Computed values

Cd4 Se5 Sn1 (I$\bar{4}$), +3% (001) biaxial strain, out-of-plane dimension fixed by B3LYP -> theoretical energy gap 2.1 eV